Calculated properties

[r2SCAN+rVV10 with HSE06 band edges] monoclinic Ni5Ge3 (001) on cubic AlP (110) (remark: this method failed a lab check: a barrier's change between two metals on one substrate): electron barrier = 0.82 eV, hole barrier = 1.44 eV
[r2SCAN with HSE06 band edges] Ag5(PO4)Se (P4/nmm), C on O's site, in the growth that favours it most (remark: further charges may be stable): formation energy with Fermi level at valence band top (charge 0) = 5.22 eV, formation energy with Fermi level at valence band top (charge -1) = 6.49 eV, formation energy with Fermi level at valence band top (charge -2) = 8.24 eV